Calculated properties

Task: estimate the hybrid DFT (HSE06) result for Ru2CuAl [P4/mmm] (remark: doubtful).
Answer: mean Fermi velocity 5.140 10⁵ m/s

Task: estimate the DFT (LDA) result for NiAs-type ScTe [P63/mmc] (-2% biaxial strain in the (11-20) plane) (remark: doubtful).
Answer: mean Fermi velocity 3.156 10⁵ m/s

Q: What does SCAN give for L1₂-ordered Pt3Ag (+0.5% uniaxial strain parallel to [110])?
A: The mean Fermi velocity is 4.192 10⁵ m/s.

Task: estimate the DFT (LDA) result for tetragonal PdAg3 [I4/mmm, No. 139] (remark: doubtful).
Answer: mean Fermi velocity 10.41 10⁵ m/s

Q: What does DFT (r2SCAN) give for CsCl-type CoSi [Pm-3m] (-4.5% biaxial strain in the (001) plane, other dimensions held)?
A: The mean Fermi velocity is 3.497 10⁵ m/s, the spin polarisation near the Fermi level is -48.99 %, the largest spin moment on one atom is 0.680 μB, the energy relative to the unstrained cell is 67.76 meV/atom and the mean in-plane stress, positive in tension is -23.56 GPa.

Task: estimate the LAK result for L12 Pd3Ag ((001) biaxial strain, ε_∥ = -2.25%, ε_⊥ = 0) (remark: doubtful).
Answer: mean Fermi velocity 3.240 10⁵ m/s

Task: estimate the DFT (PBEsol) result for hexagonal InBi2 [P6/mmm, No. 191] (uniaxially strained by +1.6% along [1-100], zero transverse strain) (remark: doubtful).
Answer: mean Fermi velocity 10.29 10⁵ m/s and energy relative to the unstrained cell 1.079 meV/atom

Task: estimate the DFT (PBEsol) result for monoclinic Au2CuSn [Pm, No. 6] (remark: doubtful).
Answer: mean Fermi velocity 8.510 10⁵ m/s

Task: estimate the DFT (LDA) result for tetragonal AgCu [P4/mmm, No. 123] (remark: doubtful).
Answer: mean Fermi velocity 12.16 10⁵ m/s

Q: What does DFT (r2SCAN) give for In2BiS [R-3m] (remark: doubtful)?
A: The mean Fermi velocity is 8.320 10⁵ m/s.

Task: estimate the DFT (r2SCAN) result for trigonal V2C (divanadium carbide) [P-3m1, No. 164] (remark: doubtful).
Answer: mean Fermi velocity 2.221 10⁵ m/s

Q: What does AM05 give for tetragonal ZrRuZn2 [P4/mmm, No. 123] (lattice fixed to that of ZrRuAu2) (remark: doubtful)?
A: The mean Fermi velocity is 4.291 10⁵ m/s.

Q: What does DFT (r2SCAN) give for monoclinic AuGa [P2_1/m, No. 11] (remark: doubtful)?
A: The mean Fermi velocity is 9.671 10⁵ m/s.